First-principles data

Q: What does r2SCAN+rVV10 with HSE06 band edges give for Nb3Te4(10-10)/Lu2WO6(001) (remark: this method failed a lab check: a barrier's change between two metals on one substrate)?
A: The n-type Schottky barrier height is 0.42 eV and the p-type Schottky barrier height is 4.32 eV.

Task: estimate the r2SCAN+rVV10 with HSE06 band edges result for monolayer ZrSe3 on Nb2CS2 (remark: this method failed a lab check: a barrier's change between two contacts, against spectra).
Answer: n-type Schottky barrier height 0.876 eV and p-type Schottky barrier height 0.348 eV

Task: estimate the r2SCAN+rVV10 with HSE06 band edges result for Pm-3m YAg(110) on I-42d SiO2(110) (remark: this method failed a lab check: a barrier's change between two metals on one substrate).
Answer: n-type Schottky barrier height 1.93 eV and p-type Schottky barrier height 5.90 eV

Task: estimate the r2SCAN with HSE06 band edges result for NbB/Ge(111) (remark: this method failed its lab check).
Answer: n-type Schottky barrier height 0.63 eV and p-type Schottky barrier height 0.03 eV